compound & symmetry & theory & result \\
\hline
Sc2Pd4GaSi & Amm2 & r2SCAN & unscreened Drude plasma frequency ħω_p 3.52 eV; minimum unscreened plasma energy over polarizations 2.60 eV; lowest-energy plasmon 12.70 eV; Q$_{LSP}$ (−ε′/ε″) at 633 nm 0.02; absorptance averaged over the solar spectrum in the opaque limit 45 %; VLT (10 nm film) 29 % \\
Sc$_6$MgAl & P4/mmm & r2SCAN & unscreened Drude plasma frequency ħω_p 2.66 eV; minimum unscreened plasma energy over polarizations 2.25 eV; lowest-energy plasmon 13.00 eV; Q$_{LSP}$ (−ε′/ε″) at 633 nm 0.46; absorptance averaged over the solar spectrum in the opaque limit 42 %; VLT (10 nm film) 39 % \\
TiFe$_4$Al & F$\bar{4}$3m & r2SCAN & unscreened Drude plasma frequency ħω_p 3.63 eV; lowest-energy plasmon 16.61 eV; Q$_{LSP}$ (−ε′/ε″) at 633 nm 0.08; absorptance averaged over the solar spectrum in the opaque limit 39 %; VLT (10 nm film) 20 %; average interband ε₂ between 800 and 2500 nm 50 \\
Sc$_2$MgRh$_3$ & P$\bar{3}$m1 & r2SCAN & unscreened Drude plasma frequency ħω_p 5.00 eV; minimum unscreened plasma energy over polarizations 4.94 eV; lowest-energy plasmon 10.42 eV; Q$_{LSP}$ (−ε′/ε″) at 633 nm 0.50; absorptance averaged over the solar spectrum in the opaque limit 39 %; VLT (10 nm film) 37 % \\